First-principles data

With r²SCAN, we obtain for ZrSc₅AlAs₂ (Amm2) a formation enthalpy of -0.81 eV/atom.
Calculations on Ca₄BiAsBr₂ (P2/m) with r2SCAN+rVV10 shifted to the HSE06 gap yield a zero-frequency electronic refractive index of 2.51, an ε_∞ of 6.30, a real part of the complex refractive index at 589 nm of 2.90, an optical birefringence (λ → ∞) of 0.092, a birefringence at a wavelength of 589 nm of 0.368 and a photon energy at which the direct absorption coefficient reaches 1 μm⁻¹ of 1.41 eV.
Calculations on Gd2O2IBr (P4mm) with r2SCAN+rVV10 yield an E_above_hull of 5 meV/atom, a crystal binding energy relative to isolated atoms of 5.97 eV/atom, a theoretical density of 6.87 g/cm3 and a formation energy E_f calculated with spin–orbit coupling (SOC) of -3.095 eV/atom.
With r2SCAN+rVV10 shifted to the HSE06 gap, we obtain for K₂YPuTe₄ (P2/m) a theoretical absorption onset relative to the band gap of 0.52 eV, a photon energy at which the direct absorption coefficient reaches 10 μm⁻¹ of 2.84 eV, a linear absorption coefficient (direct transitions, 589 nm) of 0.41 per μm and an ideal solar cell efficiency for a 0.5 μm thick absorber with direct absorption only of 13.5 %.
With r²SCAN, we obtain for Ca₂PdAu (P4/mmm) (remark: metallic, and in good metals electrons carry most of the heat) an electronic thermal conductivity from the Wiedemann–Franz law at room temperature of 67 W/mK, a ratio of bulk modulus to shear modulus of 2.32, a longitudinal sound velocity of 3.59 km/s, a speed of sound (transverse waves) of 1.88 km/s, a Debye-averaged speed of sound of 2.10 km/s, a θ_D of 221 K and a κ_L,min of 0.51 W/mK.
Calculations on Zr₄NiC₃ (P6₃/mmc) with r²SCAN yield a bare intraband plasma frequency ħω_p of 2.50 eV, a smallest eigenvalue of the unscreened plasma frequency tensor of 1.93 eV, a ħω of the lowest plasmon of 16.31 eV, a plasmonic quality factor −ε_1/ε_2 at 633 nm of 0.02, a percentage of solar radiation absorbed by an opaque slab of 46 % and a luminous transmittance T_lum for a 10 nm thin film of 25 %.
With HSE, we obtain for electrons in SmTaO4 (P2/c) a Seebeck coefficient at 600 K and a carrier concentration of 1e+18 cm⁻³ of -698 uV/K, a Seebeck coefficient at 600 K and a carrier concentration of 1e+19 cm⁻³ of -500 uV/K, a Seebeck coefficient at 600 K and a carrier concentration of 1e+20 cm⁻³ of -304 uV/K and a Seebeck coefficient at 600 K and a carrier concentration of 1e+21 cm⁻³ of -128 uV/K.
With r2SCAN+rVV10, we obtain for Na2SnSe3 (C2/m) a Bader volume averaged over Na sites of 9.5 Å³, a Bader volume averaged over Sn sites of 16.9 Å³ and a Bader volume averaged over Se sites of 36.2 Å³.
With r2SCAN+rVV10, we obtain for Fm-3m Ag(111) on Pnma GeS(001), fit 3 a minimum atom–atom distance between film and substrate of 2.51 Å and an interface dipole of 0.252 eV.
With r²SCAN, we obtain for Cs₂NpF₆ (P3̄m1) a shear modulus of 11.3 GPa, a tensile modulus of 29.2 GPa, a Poisson's ratio of 0.29, a theoretical density of 5.46 g/cm3, a bulk modulus −V(∂P/∂V) of 23.1 GPa and a universal anisotropy of 0.34.
Calculations on C₄H₂₂Cl₃O₁₀Pr (P1̄) with HSE (remark: 4f levels left out) yield a theoretical band-gap energy of 6.71 eV.
Calculations on the (11-20) surface of Zn2Sc2O5 (R3m) (ending in Zn2Sc2O5 over Zn2Sc2O5, from the bulk band edges) with r²SCAN yield a surface electron affinity (EA) of 2.31 eV.